Calculated properties

tetragonal La₂NiIn (space group P4/mmm) / r²SCAN / E_f: -0.39 eV per atom